Simulation summary

TiSi$_2$C$_3$ [No. 119], biaxially strained by +2% in the (001) plane; PET-OMat-S (machine-learned potential); energy relative to the unstrained cell 8.706 meV/atom; mean in-plane stress, positive in tension 5.933 GPa
intermetallic TiAl [No. 187], biaxially strained by +2% in the (0001) plane; PET-OMat-S (machine-learned potential); energy relative to the unstrained cell 7.126 meV/atom; mean in-plane stress, positive in tension 3.024 GPa
calcite CaCO3 [R-3c], +1.6% biaxial strain in the (0001) plane; PET-OMAD-S (machine-learned potential); energy relative to the unstrained cell 2.524 meV/atom; mean in-plane stress, positive in tension 2.058 GPa
211 MAX phase Nb$_2$AlC, -4.5% (10$\bar{1}$0) biaxial strain, out-of-plane dimension fixed; PET-OMat-S (machine-learned potential); energy relative to the unstrained cell 84.78 meV/atom; mean in-plane stress, positive in tension -22.89 GPa
scandium gold germanide (ScAuGe) [No. 186], -4.5% (0001) biaxial strain, out-of-plane dimension fixed; DFT-PBEsol; energy relative to the unstrained cell 86.23 meV/atom; mean in-plane stress, positive in tension -18.95 GPa
zincblende AlP [No. 216], [001]–[110] shear strain: +1.5%; PBE+D4; energy relative to the unstrained cell 0.884 meV/atom; shear stress 0.934 GPa
HAlO$_2$ [No. 31], biaxially strained by +3% in the (001) plane; PBE+D3(BJ); energy relative to the unstrained cell 15.11 meV/atom; mean in-plane stress, positive in tension 10.46 GPa
B1 SrO, biaxially strained by +0.5% in the (111) plane; rigid-ion Morse (force field); energy relative to the unstrained cell 0.298 meV/atom; mean in-plane stress, positive in tension 0.559 GPa
β-Sn [I41/amd], +4.5% biaxial strain in the (001) plane; SevenNet-0 (machine-learned potential); energy relative to the unstrained cell 20.97 meV/atom; mean in-plane stress, positive in tension 2.381 GPa
magnesium mercury selenide (MgHgSe$_2$) [No. 156], under uniaxial strain of -1.5% in the [1$\bar{1}$00] direction; PW91; energy relative to the unstrained cell 0.829 meV/atom; uniaxial stress, positive in tension -0.590 GPa
cadmium telluride (CdTe), under uniaxial strain of +0.8% in the [110] direction; PBE+D4; energy relative to the unstrained cell 0.190 meV/atom; uniaxial stress, positive in tension 0.282 GPa
fluorite-type SrCl2 [Fm-3m], +3% biaxial strain in the (001) plane, other dimensions held; DFT (LDA); energy relative to the unstrained cell 15.08 meV/atom; mean in-plane stress, positive in tension 2.821 GPa
clausthalite (PbSe), -1.5% (111) biaxial strain, out-of-plane dimension fixed; DFT-PBE; energy relative to the unstrained cell 4.693 meV/atom; mean in-plane stress, positive in tension -1.710 GPa
zinc-blende InP [F-43m], -1.5% biaxial strain in the (001) plane; PET-OMat-S+D3(BJ) (machine-learned potential); energy relative to the unstrained cell 3.097 meV/atom; mean in-plane stress, positive in tension -1.306 GPa
hexagonal graphite (C), under uniaxial strain of -4.5% in the [11$\bar{2}$0] direction; DFT (LDA); energy relative to the unstrained cell 61.09 meV/atom; uniaxial stress, positive in tension -52.28 GPa
ceria (CeO2) [Fm-3m], -1% uniaxial strain along [111]; SevenNet-0 (machine-learned potential); energy relative to the unstrained cell 0.520 meV/atom; uniaxial stress, positive in tension -1.220 GPa
CsAu [Pm-3m], +1% biaxial strain in the (001) plane; rSCAN; energy relative to the unstrained cell 0.506 meV/atom; mean in-plane stress, positive in tension 0.228 GPa
α-Zr [No. 194], biaxially strained by +1% in the (0001) plane; CHGNet 0.3.0 (machine-learned potential); energy relative to the unstrained cell 1.208 meV/atom; mean in-plane stress, positive in tension 0.802 GPa
indium gallium nitride (In$_3$GaN$_4$) [No. 6], +2% (001) biaxial strain, out-of-plane dimension fixed; PET-OMAD-S (machine-learned potential); energy relative to the unstrained cell 10.92 meV/atom; mean in-plane stress, positive in tension 5.819 GPa
ZnSiN$_2$ [No. 156], +2% (10$\bar{1}$0) biaxial strain, out-of-plane dimension fixed; PBE+D3(BJ); energy relative to the unstrained cell 10.69 meV/atom; mean in-plane stress, positive in tension 7.630 GPa
ZnGeN$_2$ [No. 166], -3.6% (0001) biaxial strain, out-of-plane dimension fixed; PET-MAD-S 1.6+D3(BJ) (machine-learned potential); energy relative to the unstrained cell 51.31 meV/atom; mean in-plane stress, positive in tension -26.68 GPa
tetragonal PbTiO3 [P4mm], -3% biaxial strain in the (001) plane, other dimensions held; LAK (remark: doubtful: it relaxed to a cell whose proportions differ from the given one's by over 8%); energy relative to the unstrained cell 25.79 meV/atom; mean in-plane stress, positive in tension -10.68 GPa
Sn$_3$GeO$_8$ [No. 12], ε = -2.4% along [010], all other strain components zero; rigid-ion Morse (force field); energy relative to the unstrained cell 9.705 meV/atom; uniaxial stress, positive in tension -11.78 GPa
copper indium oxide (CuInO$_3$) [No. 160], under uniaxial strain of -0.8% in the [0001] direction; SevenNet-l3i5 (machine-learned potential); energy relative to the unstrained cell 0.381 meV/atom; uniaxial stress, positive in tension -1.303 GPa